Calculated properties

According to r2SCAN meta-GGA, GaAgSr in P-6m2, #187 has an energy above hull of 59 meV/atom, a cohesive energy of 2.89 eV/atom, a states at Fermi level of 0.57 per eV per atom, an unenhanced Sommerfeld coefficient of 4.05 mJ/(mol K²) and a density of 5.70 g/cm³.
At the r2SCAN meta-GGA level, δ-SnAu in P63/mmc, #194 shows a vibrational entropy (50 K) of 22.0 J/(mol K), a vibrational entropy (100 K) of 48.0 J/(mol K), a vibrational entropy (200 K) of 79.8 J/(mol K), a vibrational entropy (298 K) of 99.2 J/(mol K), a vibrational entropy (600 K) of 133.8 J/(mol K) and a vibrational entropy (1000 K) of 159.2 J/(mol K). Experiment gives SnAu (P63/mmc) a standard entropy of 23.22 cal/(mol K) (298.15 K).
At the r2SCAN meta-GGA level, Th6Mn23-type Co23Hf6 shows an isochoric heat capacity (50 K) of 148 J/(mol K), an isochoric heat capacity (100 K) of 403 J/(mol K), an isochoric heat capacity (200 K) of 609 J/(mol K), an isochoric heat capacity (298 K) of 667 J/(mol K), an isochoric heat capacity (600 K) of 708 J/(mol K) and an isochoric heat capacity (1000 K) of 719 J/(mol K).
At the PET-MAD, harmonic, on a structure that the potential relaxed and DFT didn't level, Y2Ba3P4 in C2/c, #15 shows a ratio of the lowest phonon gap's upper edge to its lower (1 if there is no gap) by a learned potential of 1, a zero-point energy by a learned potential of 28.1 meV per atom and a vibrational entropy at 298 K by a learned potential of 336.6 J/(mol K).
According to PBEsol+DMFT, V5Sb4 in I4/m has an electronic heat capacity coefficient γ of 26.334 mJ/(mol K²).
According to PBEsol+DMFT, tetranickel nitride (Ni4N) in Pm-3m, #221 (-1.2% biaxial strain in the (001) plane) has an electronic heat capacity coefficient γ of 27.105 mJ/(mol K²).
According to r2SCAN meta-GGA, Nb3Hf2MgN6 in C2/m, #12 has an energy above hull of 93 meV/atom, a cohesive energy of 6.67 eV/atom, a states at Fermi level of 0.33 per eV per atom, an unenhanced Sommerfeld coefficient of 9.2 mJ/(mol K²), a density of 9.42 g/cm³ and a formation energy with spin-orbit coupling of -1.467 eV/atom.
According to r2SCAN meta-GGA, Al4GaCu in I41/amd, #141 has an energy above hull of 19 meV/atom, a cohesive energy of 3.60 eV/atom, a states at Fermi level of 0.26 per eV per atom, an unenhanced Sommerfeld coefficient of 3.66 mJ/(mol K²) and a density of 3.92 g/cm³.
At the PBEsol+DMFT level, Sc2Co3Au4 in Fmmm shows an electronic heat capacity coefficient γ of 77.031 mJ/(mol K²).
At the r2SCAN meta-GGA level, PdSn2 with Al on 3 of 16 Sn sites shows a volume change on forming from the elements of -5.46 %, a heat of formation of -0.4462 eV/atom and an energy above competing phases of 0.0493 eV/atom.
At the PBEsol+DMFT level, Co6VTa in Cmmm, #65 shows an electronic heat capacity coefficient γ of 55.672 mJ/(mol K²).
According to r²SCAN+rVV10, EuPb2S3 in P-3m1, #164 has an energy above hull of 15 meV/atom, a cohesive energy of 4.24 eV/atom, a states at Fermi level of 0.06 per eV per atom, an unenhanced Sommerfeld coefficient of 0.84 mJ/(mol K²), a density of 7.03 g/cm³ and a formation energy with spin-orbit coupling of -1.185 eV/atom.
At the r²SCAN, harmonic level, GaTi3C4 in Pm-3m, #221 shows a ratio of the lowest phonon gap's upper edge to its lower (1 if there is no gap) by r2SCAN of 1, a zero-point energy by r2SCAN of 72.6 meV per atom, a vibrational entropy at 298 K by r2SCAN of 128.8 J/(mol K) and a harmonic heat capacity per volume at 298 K by r2SCAN of 2.97 MJ/(m³·K).
At the r2SCAN meta-GGA level, GaPdLi2 in F-43m, #216 shows a vibrational entropy (50 K) of 11.6 J/(mol K), a vibrational entropy (100 K) of 36.4 J/(mol K), a vibrational entropy (200 K) of 80.4 J/(mol K), a vibrational entropy (298 K) of 113.2 J/(mol K), a vibrational entropy (600 K) of 178.4 J/(mol K) and a vibrational entropy (1000 K) of 228.4 J/(mol K).
According to r2SCAN meta-GGA, Rh9YSr2 in R-3m, #166 has an energy above hull of 41 meV/atom, a cohesive energy of 5.02 eV/atom, a states at Fermi level of 0.83 per eV per atom, an unenhanced Sommerfeld coefficient of 23.4 mJ/(mol K²) and a density of 9.22 g/cm³.
According to r2SCAN meta-GGA, hcp elemental cadmium (Cd) has an energy above hull of 0.0 meV/atom, a cohesive energy of 1.07 eV/atom, a states at Fermi level of 0.23 per eV per atom, an unenhanced Sommerfeld coefficient of 0.54 mJ/(mol K²) and a density of 8.44 g/cm³. In experiments on it, the cohesive energy is 1.16 eV per atom (hcp, 0 K), the Sommerfeld coefficient is 0.69 mJ/(mol K²) (hexagonal) and the density is 8.65 g/cm³ (distorted hexagonal).
At the PBEsol+DMFT level, SnNiCdSe4 in I-4, #82 (remark: not the ground state) shows an electronic heat capacity coefficient γ of 41.965 mJ/(mol K²).
At the r²SCAN+rVV10 level, MnHg4Se5 in I-4, #82 shows an energy above hull of 30 meV/atom, a cohesive energy of 2.35 eV/atom, a states at Fermi level of 0.005 per eV per atom, an unenhanced Sommerfeld coefficient of 0.11 mJ/(mol K²), a density of 7.41 g/cm³ and a formation energy with spin-orbit coupling of -0.369 eV/atom.
At the PBEsol+DMFT level, AlVCo in I4mm, #107 shows an electronic heat capacity coefficient γ of 9.771 mJ/(mol K²).
According to r²SCAN, harmonic, In2PdCa in Cmcm, #63 (element: In) has a ratio of the lowest phonon gap's upper edge to its lower (1 if there is no gap) by r2SCAN of 1, a zero-point energy by r2SCAN of 22.0 meV per atom, a vibrational entropy at 298 K by r2SCAN of 164.4 J/(mol K), a mean frequency of In's vibrations by r2SCAN of 105 cm⁻¹, a mean force constant of In by r2SCAN of 84 N/m and a root-mean-square displacement of In along one axis at 0 K by r2SCAN of 0.0403 Å.
According to r2SCAN meta-GGA, UCo2P2 in P4/nmm has an energy above hull of 0.0 meV/atom, a cohesive energy of 5.23 eV/atom, a states at Fermi level of 0.43 per eV per atom, an unenhanced Sommerfeld coefficient of 5.00 mJ/(mol K²), a density of 9.97 g/cm³ and a formation energy with spin-orbit coupling of -0.900 eV/atom.
At the r2SCAN meta-GGA level, AgCuMg4La2 in Amm2, #38 shows an energy above hull of 4 meV/atom, a cohesive energy of 2.88 eV/atom, a states at Fermi level of 0.56 per eV per atom, an unenhanced Sommerfeld coefficient of 10.48 mJ/(mol K²) and a density of 4.64 g/cm³.
According to r2SCAN meta-GGA, SnPt6Ge in P4/mmm, #123 has an energy above hull of 72 meV/atom, a cohesive energy of 5.45 eV/atom, a states at Fermi level of 0.32 per eV per atom, an unenhanced Sommerfeld coefficient of 6.08 mJ/(mol K²), a density of 17.93 g/cm³ and a formation energy with spin-orbit coupling of -0.260 eV/atom.
According to r2SCAN meta-GGA, hexagonal Laves phase V2Ta has an energy above hull of 0.0 meV/atom, a cohesive energy of 5.90 eV/atom, a states at Fermi level of 0.75 per eV per atom, an unenhanced Sommerfeld coefficient of 5.31 mJ/(mol K²), a density of 10.5 g/cm³ and a formation energy with spin-orbit coupling of -0.140 eV/atom.
According to r2SCAN meta-GGA, Ga3RuCa3Ge2 in P-62m, #189 has an energy above hull of 116 meV/atom, a cohesive energy of 3.72 eV/atom, a states at Fermi level of 0.61 per eV per atom, an unenhanced Sommerfeld coefficient of 12.96 mJ/(mol K²) and a density of 5.31 g/cm³.
At the PBEsol+DMFT level, Pd8Si2S in C2/m, #12 shows an electronic heat capacity coefficient γ of 9.37 mJ/(mol K²).
According to r2SCAN meta-GGA, GeTiO4 in P2/c, #13 has a lowest optical phonon at the zone centre (negative if imaginary) of 174.9 cm⁻¹, a mean linear thermal expansion coefficient at 300 K of 5.285 10⁻⁶/K, a mean Grüneisen parameter at 300 K of 1.300, a heat capacity at constant pressure at 300 K of 106.50 J/(mol K) and an entropy at 298.15 K of 83.94 J/(mol K).
At the r2SCAN meta-GGA level, MnTaP in Pnma, #62 shows an isochoric heat capacity (50 K) of 13.2 J/(mol K), an isochoric heat capacity (100 K) of 34.5 J/(mol K), an isochoric heat capacity (200 K) of 57.6 J/(mol K), an isochoric heat capacity (298 K) of 65.7 J/(mol K), an isochoric heat capacity (600 K) of 72.3 J/(mol K) and an isochoric heat capacity (1000 K) of 73.8 J/(mol K).
At the r²SCAN+rVV10 level, Bi2OSe2 in Cmc21, #36 shows a vibrational entropy (50 K) of 38.0 J/(mol K), a vibrational entropy (100 K) of 88.0 J/(mol K), a vibrational entropy (200 K) of 157.5 J/(mol K), a vibrational entropy (298 K) of 203.5 J/(mol K), a vibrational entropy (600 K) of 288.0 J/(mol K) and a vibrational entropy (1000 K) of 351.0 J/(mol K).
At the r2SCAN meta-GGA level, Fe4Pt5Al in P4/mmm shows an energy above hull of 11 meV/atom, a cohesive energy of 5.55 eV/atom, a states at Fermi level of 0.50 per eV per atom, an unenhanced Sommerfeld coefficient of 11.7 mJ/(mol K²), a density of 14.55 g/cm³ and a formation energy with spin-orbit coupling of -0.465 eV/atom.
At the r2SCAN meta-GGA level, delafossite silver aluminium oxide (AgAlO2) in R-3m, #166 shows an isochoric heat capacity (50 K) of 10.8 J/(mol K), an isochoric heat capacity (100 K) of 26.4 J/(mol K), an isochoric heat capacity (200 K) of 55.2 J/(mol K), an isochoric heat capacity (298 K) of 72.8 J/(mol K), an isochoric heat capacity (600 K) of 91.2 J/(mol K) and an isochoric heat capacity (1000 K) of 96.4 J/(mol K).
According to PBEsol+DMFT, RuSe2 in P42/mnm has an electronic heat capacity coefficient γ of 3.420 mJ/(mol K²).